compound  symmetry  theory  unit cell volume [Å³]  number of atoms in the cell  volume per atom [Å³]
tetragonal Ca$_{4}$AsS$_{2}$Cl  #139  PET-MAD-S 1.6 (machine-learned potential)  391.1  16  24.45